DFT results

Formula & Space group & Case & Method & Remark & Result \\
\hline
Rb4NaPu3O8 & C2/m & - & r2SCAN+U & - & total spin moment M$_{spin}$ with spin–orbit coupling (SOC) 12.56 μB per formula unit \\
Rh2Pt3Cu3 & Immm & - & r²SCAN & - & Fermi-level DOS projected onto Rh 4d orbitals (per eV per Rh atom) 1.05; Fermi-level DOS projected onto Pt 5d orbitals (per eV per Pt atom) 0.48; Fermi-level DOS projected onto Cu 3d orbitals (per eV per Cu atom) 0.22 \\
ThOs$_{4}$Sb$_{12}$ & Im$\bar{3}$ & temperature: 300, mass of: Th, mass: 45.0 & Boltzmann equation in r2SCAN, with Th's mass set to 45 & - & mean relative phonon linewidth at 300 K (BTE, r2SCAN, one element's mass changed) 7.87 %; relative weight of four-phonon processes in the scattering of heat-conducting phonons at 300 K after changing the mass of one atomic species (r2SCAN Boltzmann transport) 17.3 %; phonon mean free path at 50% cumulative lattice thermal conductivity at 300 K (BTE, r2SCAN, one element's mass changed) 1.8 nm \\
Li$_{7}$Mn$_{20}$O$_{40}$ & Cm & - & r2SCANh & - & theoretical min. direct gap 1.66 eV; theoretical density 4.35 g cm⁻³; energy relative to competing phases 32 meV/atom \\
non-crystalline GeSiTe (atomic ratio Ge:Si:Te = 28:20:52) & - & - & r2SCAN+D3 & a learned potential made the glass & energy of formation 0.058 eV/atom \\
hexagonal Ti$_{2}$InN (0001) grown on cubic GaP (110) & - & - & r2SCAN+rVV10 & - & shortest interfacial contact distance 2.42 Å; interface dipole potential 0.451 eV \\
Cl6 Rb3 Sm1 & P2$_1$/c, monoclinic & - & HSE06 & 4f levels left out & theoretical min. direct gap 6.79 eV \\
Zr$_{3}$Bi & I$\bar{4}$ & - & r²SCAN & - & V$_{zz}$(Bi) 13.9 ×10²¹ V/m²; asymmetry parameter of the electric field gradient at Bi 0.09; Bi NQCC (absolute value) 142 MHz; frequency of the uppermost Bi NQR line 23.7 MHz \\
orthorhombic Bi$_{2}$SiO$_{5}$ (100)/tetragonal WO$_{3}$ (001) heterointerface & - & - & r2SCAN+rVV10 with HSE06 band edges & - & valence-band offset (Bi$_{2}$SiO$_{5}$ minus WO$_{3}$) 0.25 eV \\
SrCa$_{5}$O$_{6}$ & C2/m & N atom occupying an O lattice site ($\mathrm{N_{O}}$), Wyckoff position 4i (0.26, 0, 0.74), at the chemical potential limit that most favours the defect & r2SCAN with HSE06 band edges & further charges may be stable & formation energy in the 0 charge state with the Fermi level at the valence band maximum 1.13 eV; formation energy in the -1 charge state with the Fermi level at the valence band maximum 3.69 eV \\
MgFeScO$_{4}$ & Imma & evaluated at temperature T = 300 K & r2SCAN+U & - & ω at 50% κ$_{ph}$ accumulation (100 nm grains) 126 cm⁻¹; ω at 90% κ$_{ph}$ accumulation (100 nm grains) 288 cm⁻¹ \\
BaMg$_{4}$Ag$_{4}$ & I4/m & - & r²SCAN & - & average Bader charge of Ba 1.36 e; average Bader charge of Mg 1.41 e; average Bader charge of Ag -1.75 e \\